Task: estimate the RPBE result for the (001) surface of CoNi$_2$Si$_6$ (Immm, orthorhombic) (17.0 Å thin film).
Answer: work function 4.58 eV

Q: What does GGA-PBEsol give for the (0001) surface of FeRu$_3$ (P6$_3$/mmc, hexagonal) (6.2 Å thin film) (remark: doubtful)?
A: The work function is 5.14 eV.

Q: What does GGA-PBE give for the (100) surface of CaAg$_2$P$_2$ (I4/mmm, tetragonal) (4.2 Å thin film)?
A: The work function is 3.27 eV.

Task: estimate the r2SCAN+rVV10 result for the (001) surface of B19 VPt.
Answer: work function 4.94 eV

Q: What does rev-vdW-DF2 give for a two-dimensional structure of elemental silicon (Si) (2L, parallel orientation, Si eclipsing Si)?
A: The work function is 4.19 eV.

Q: What does GGA-PBE give for a (111) surface slab of gold (Au) (roughly 12 Å in thickness, outermost Au sites occupied by Ni)?
A: The work function is 4.80 eV.

Q: What does GGA-PBEsol give for the (111) surface of gamma′-TiCo$_3$ (4.1 Å thin film) (remark: doubtful)?
A: The work function is 4.65 eV.

Task: estimate the r²SCAN result for the (21$\bar{3}$0) surface of PtPb (P6$_3$/mmc, hexagonal).
Answer: work function 4.29 eV

Q: What does GGA-PBE give for the (100) surface of rutile VO2 (P42/mnm) (6.8 Å film)?
A: The work function is 5.55 eV.
In the lab, VO2 (P21/c) shows a work function of 4.81 eV.

Q: What does GGA-PBE give for the (11$\bar{2}$0) surface of iron palladium (FePd) (R$\bar{3}$m, rhombohedral) (5.4 Å thin film)?
A: The work function is 4.42 eV.

Q: What does GGA-PBE give for the (10$\bar{1}$0) surface of Ta$_2$TiC$_3$ (P$\bar{3}$m1, trigonal) (8.1 Å thin film)?
A: The work function is 4.32 eV.

Q: What does GGA-PBEsol give for the (010) surface of Hf$_2$Nb$_3$ (Fmmm, orthorhombic) (7.4 Å thin film)?
A: The work function is 4.04 eV.

Task: estimate the GGA-PBE result for the (010) surface of FeB-type TiSi (Pnma) (5.4 Å film).
Answer: work function 4.09 eV

Task: estimate the r²SCAN result for the (100) surface of half-Heusler MgCuSb (F-43m).
Answer: work function 4.00 eV

Q: What does SCAN give for a (001) surface slab of vanadium disilicide (VSi$_2$) (film thickness ~10 Å)?
A: The work function is 4.21 eV.

Task: estimate the GGA-PBE result for the (010) surface of HfTiSi$_2$ (Pmc2$_1$, orthorhombic) (15.4 Å thin film).
Answer: work function 3.93 eV

Q: What does GGA-PBE give for the (100) surface of CoCuAl2 (Pmn21) (4.1 Å film)?
A: The work function is 4.57 eV.

Q: What does GGA-PBE give for the (111) surface of BaPt2 (Fd-3m)?
A: The work function is 2.44 eV.

Task: estimate the GGA-PBE result for Ir2ZnB2(1 0 3) surface (I4/mmm, tetragonal).
Answer: work function 4.44 eV